Computed values

Q: What does r²SCAN give for monoclinic Cs3Sr2NpO6 (C2/m)?
A: The mean electron mass is 13.00 electron masses.

Q: What does r2SCAN+rVV10 give for clathrate-I Ba4Au3Ge20?
A: The density is 6.86 g/cm³, the energy above competing phases is -29 meV/atom, the cohesive energy is 4.14 eV/atom and the states at Fermi level is 0.28 per eV per atom.

Task: estimate the r²SCAN result for Sr2ScPd4Sn3 (P-4m2).
Answer: states at Fermi level with spin-orbit coupling 0.46 per eV per atom

Task: estimate the HSE06 result for O-site F in orthorhombic YB3O6 (yttrium metaborate) (Ibam) (Wyckoff position 8j (0.07, 0.16, 0)).
Answer: transition level above valence band (+1/-1) 4.65 eV and transition level below conduction band (+1/-1) 2.27 eV

Q: What does r2SCAN+rVV10 give for monoclinic KIn3Cl6 (P2_1/c)?
A: The energy of formation is -1.45 eV per atom.

Q: What does r²SCAN give for YMg4Ru (Cmmm)?
A: The states at the Fermi level is 0.45 per eV per atom.

Q: What does PET-OMAD-S (machine-learned potential) give for CaRu2Ga3 (Cmcm) (remark: without LO-TO splitting)?
A: The top optical phonon is 314 cm⁻¹.

Q: What does r2SCAN+rVV10 give for Ba6Au2I3Br (C2/m)?
A: The cohesive energy is 3.62 eV/atom, the density is 5.66 g/cm³ and the formation energy with spin-orbit coupling is -1.384 eV/atom.

Q: What does r2SCAN + SOC give for Pb3O(BO3)F (Pbcm)?
A: The valence spin splitting is 0.00 meV, the valence spin splitting coefficient α is 0.00 eV Å, the conduction spin splitting is 0.00 meV and the conduction spin splitting coefficient α is 0.00 eV Å.

Task: estimate the PET-OMat-S (machine-learned potential) result for orthorhombic Ni10Au2In3Co (Pmmm).
Answer: energy of formation 0.01 eV per atom

Q: What does r2SCAN+U give for monoclinic Sr2FeUO6 (P2_1/c)?
A: The rms displacement at 298 K (U, a) is 0.063 Å, the rms displacement at 298 K (U, b) is 0.063 Å, the rms displacement at 298 K (U, c) is 0.061 Å, the rms displacement at 298 K (O, a) is 0.096 Å, the rms displacement at 298 K (O, b) is 0.099 Å and the rms displacement at 298 K (O, c) is 0.097 Å.

Q: What does r2SCAN with HSE06's shift give for Ta0.69Lu0.31O2.19 glass (remark: a learned potential made the glass)?
A: The calculated Tauc gap is 4.780 eV and the refractive index at 633 nm is 2.027.

Task: estimate the PBEsol result for Rb2AuAs (Cmcm) (on the lattice of Cs2AuAs).
Answer: lowest optical phonon at the zone centre (negative if imaginary) 34.63 cm⁻¹

Q: What does HSE06 give for C11H17NO9Zn (P1)?
A: The calculated least direct gap is 4.41 eV and the calculated band gap with spin-orbit coupling is 4.38 eV.

Q: What does r2SCAN + SOC give for hexagonal Nb2CoAl3 (P6_3/mmc)?
A: The magnetic anisotropy constant is 0.38 MJ/m³ and the magnetic anisotropy energy is 0.21 meV per magnetic atom.

Task: estimate the r2SCAN+U result for Na2MgMn2O6 (C2/m).
Answer: energy above hull 0.0 meV/atom and density 3.86 g/cm³

Q: What does r²SCAN give for Nd4Ni7In8 (Cmmm)?
A: The states at the Fermi level is 0.50 per eV per atom.

Task: estimate the r²SCAN result for tetragonal Ir5Sn7 (I4mm).
Answer: root mean square Fermi speed 0.40 ×10⁶ m/s, coupling weighted logarithmic mean phonon energy 11 meV, coupling weighted root mean square phonon energy 14 meV, lambda times mean square phonon energy 72 meV², phonon energy below which half of lambda lies 11 meV and highest phonon energy 28 meV

Q: What does r2SCAN+rVV10 with HSE06 band edges give for Ir(001) on SnO2(110) (rutile structure)?
A: The electron barrier is 0.0392 eV.

Task: estimate the r2SCAN+rVV10 result for monoclinic La10Sb3Se7 (C2/m).
Answer: states at Fermi level with spin-orbit coupling 0.50 per eV per atom

Q: What does PBEsol give for a film with its surfaces parallel to the (100) planes of NbIr2Cu (film thickness ca. 8 Å, Miller indices {110} in the underlying tetragonal lattice, Pd substitution at the outermost Cu positions)?
A: The work function is 4.89 eV.

Q: What does LDA give for orthorhombic NaLi2Se9 (Imm2)?
A: The energy of formation is -0.41 eV per atom.

Task: estimate the r²SCAN result for CrMnGa (I4mm) (remark: elastically unstable).
Answer: elastic constant (C11) 98.2 GPa, elastic constant (C12) 122 GPa, elastic constant (C13) 51.1 GPa, elastic constant (C33) 158 GPa, elastic constant (C44) 91.7 GPa and elastic constant (C66) 97.6 GPa

Task: estimate the HSE06 + SOC result for the InP/In0.5Al0.25Ga0.25As heterojunction, coherently strained to (001)-oriented InP.
Answer: electron barrier from the first layer into the second -0.062 eV, hole barrier from the first layer into the second -0.309 eV, calculated first layer's gap 1.384 eV and calculated second layer's gap 1.013 eV

Task: estimate the r²SCAN result for triclinic SrMoN3 (P1) (absolute temperature 300 K).
Answer: lattice thermal conductivity 5.2 W/(m K), isotopically pure lattice thermal conductivity 5.3 W/(m K), lattice thermal conductivity in 100 nm grains 3.6 W/(m K), lattice thermal diffusivity 2.4 mm²/s, isochoric heat capacity 2.16 MJ/(m³ K) and heat capacity weighted anharmonic linewidth percent of frequency 1.6

Q: What does HSE06 + SOC give for Sn4GeSe5 (I4)?
A: The undoped Seebeck coefficient with scattering by density of states (300 K) is 13 μV/K, the undoped Seebeck coefficient with scattering by density of states (600 K) is -21 μV/K and the undoped Seebeck coefficient with scattering by density of states (900 K) is -26 μV/K.

Task: estimate the r²SCAN result for trigonal GaSnSbO6 (P-31c).
Answer: elastic constant (C11) 368 GPa, elastic constant (C12) 159 GPa, elastic constant (C13) 144 GPa, elastic constant (C33) 276 GPa, elastic constant (C44) 130 GPa and elastic constant (C15) 9.1 GPa

Q: What does r²SCAN give for monoclinic Zn4Si2O7(OH)2 (Cm)?
A: The mean electron mass is 0.45 electron masses.

Q: What does r2SCAN+rVV10 give for monoclinic Pd4SnTe5 (C2/m)?
A: The interband ε2 (3 eV) is 9.7 and the interband ε2 (5 eV) is 6.2.

Task: estimate the HSE06 + SOC result for holes in SrCaMgSbP (Cmc21).
Answer: highest power factor over relaxation time (300 K) 7.1 ×10¹⁰ W/(m K² s), highest power factor over relaxation time (600 K) 17 ×10¹⁰ W/(m K² s) and highest power factor over relaxation time (900 K) 30 ×10¹⁰ W/(m K² s)

Q: What does r²SCAN give for orthorhombic MnPt8 (Immm)?
A: The log moment slope with log volume is 0.38 and the hydrostatic bulk modulus is 250 GPa.

Q: What does r²SCAN give for orthorhombic Ba3Ag3In8 (Immm)?
A: The shear modulus is 23.4 GPa, the Young's modulus is 59.2 GPa, the Poisson ratio is 0.26, the density is 7.04 g/cm³, the hydrostatic bulk modulus is 41.6 GPa and the universal anisotropy index is 0.69.